1. Re3Pd (space group P63/mmc), (0001) surface: r²SCAN surface energy γ 2.8 J/m^2
2. Ca2PtInGaAs3 (space group P3m1), (10-11) surface: r2SCAN+rVV10 surface energy γ 0.9 J/m^2
3. VO(S₂O₇)(SO₄) (space group No. 2), (001) face, O-terminated, with 2 O beneath: r2SCAN+rVV10 (remark: The electron affinity lies outside the usual range, so it may be wrong) surface energy γ 0.1 J/m^2
4. Cu₂CrS₄(001) surface (space group No. 111), terminated by 2 S, with Cu₂Cr beneath: r2SCAN+rVV10 surface energy γ 0.2 J/m^2
5. MgCd₂Se₃(100) surface (space group No. 44), MgCd₂Se₃-terminated, with MgCd₂Se₃ beneath: r2SCAN+rVV10 surface energy γ 0.5 J/m^2
6. filled skutterudite LaFe₄As₁₂(100) surface (space group No. 204): r²SCAN surface energy γ 1.0 J/m^2
7. ordered Sn₀.₅Si₀.₅NbP₃O₁₂(0001) surface (space group No. 146): r²SCAN (remark: may be polar) surface energy γ 1.2 J/m^2
8. Er₅Au₂Sb(001) surface (space group No. 140), terminated by a half layer of Sb, with 2 Er beneath: r²SCAN surface energy γ 0.9 J/m^2
9. CsRbO2Cl (space group Cm), (010) surface, 9.7 Å film: DFT-LDA (remark: doubtful: it includes the strain energy of another functional's geometry) surface energy γ 0.2 J/m^2
10. La₃SnO₆(10-11) surface (space group No. 148), terminated by a half layer of Sn, with O beneath: r²SCAN surface energy γ 0.8 J/m^2
11. MgAl₁₀O₁₆(11-20) surface (space group No. 160): r²SCAN surface energy γ 2.0 J/m^2
12. Sr4Si4C3 (space group P21), (010) surface: r²SCAN surface energy γ 0.5 J/m^2